First-principles data

| Formula | Space group | Theory | Result |
|---|---|---|---|
| NaCuIn2S4 | I-42m | r2SCAN | volume of the conventional unit cell (Z = 2) 379.4 Å³ |
| trigonal InGaSb2 | P3m1, No. 156 | PET-MAD-S 1.6 (machine-learned potential) | unit cell volume 128.0 Å³; number of formula units Z 1; volume per atom 31.99 Å³ |
| Th4Ni2C5 | P2/m | r2SCAN | unit cell volume 175.0 Å³; number of formula units Z 1 |
| Li3Al2 | R-3m | HSEsol | cell volume (hexagonal axes) 238.4 Å³; number of atoms in the cell 15; volume per atom 15.89 Å³ |
| W2MoSiC4 | P3m1 | SevenNet-l3i5 (machine-learned potential) | unit cell volume 97.14 Å³; number of formula units Z 1 |
| cubic Pt6Ga2B | Fm-3m, No. 225 | r2SCAN | cell volume V (36 atoms) 524.5 Å³ |
| calcite-type CdCO3 | - | PET-OMat (a learned potential that was trained on PBE), at its own relaxed structure and not DFT's | unit cell volume (hexagonal axes, Z = 6) 362.1 Å³ |
| orthorhombic V12GaAs3 | Pmmm, No. 47 | r2SCAN | volume of the unit cell (Z = 1) 210.2 Å³ |
| cubic Ca2PtIn | Fm-3m, No. 225 | r2SCAN | unit cell volume 383.2 Å³; number of atoms in the cell 16 |
| tetragonal CsHg4P3 | P4/mmm, No. 123 | r2SCAN | cell volume (Z = 1) 214.1 Å³ |
| tetragonal Ga5Sn4 | I4/mmm, No. 139 | r2SCAN | cell volume (18 atoms) 402.1 Å³ |
| rhombohedral Ni2CuIn4 | R-3m, No. 166 | AM05 | cell volume (hexagonal axes) 390.2 Å³; number of atoms in the cell 21 |
| PbGe4S5 | I4/mmm | PET-MAD-S 1.6 (machine-learned potential) | unit cell volume (20 atoms) 444.8 Å³ |
| tetragonal WAu4 | I4/m, No. 87 | SevenNet-l3i5 (machine-learned potential) | unit cell volume 176.5 Å³; number of formula units Z 2 |
| monoclinic BaSr3Zr4Se12 | Pm, No. 6 | r2SCAN+rVV10 | volume of the conventional unit cell 522.8 Å³; number of formula units Z 1 |
| PbB2O3F2 | Iba2 | PBEsol | unit cell volume 346.2 Å³; number of atoms in the cell 32; volume per atom 10.82 Å³ |